First-principles data

| Formula | Symmetry | Method | Resistivity rise at 300 K [% per K] | Resistivity at 77 K [μΩ cm] | Resistivity of 8nm wire along best of three axes at 300 K [μΩ cm] | Current weighted mean free path at 300 K [nm] | Drude lifetime at 300 K [fs] | Electronic thermal conductivity by Wiedemann Franz at 300 K [W/(m K)] |
|---|---|---|---|---|---|---|---|---|
| AlPtZr | P-62m | PBEsol+SOC | 0.35 | 18 | 52 | 2.4 | 6.5 | 7.9 |
| B2 AlRu | Pm-3m | r²SCAN | 0.37 | 0.91 | 12 | 8.8 | 11 | 110 |